Calculated properties

DFT (r2SCAN) gives ScCo2B2C (space group I4/mmm) a highest magnetic moment on any atom of 0.91 μ_B, a magnetization of 0.00 T, a modulus of the electron spin polarization P(EF) of 0.0 % and an energetic preference for ferromagnetism over the lowest-lying alternative ordering of -28 meV per magnetic atom.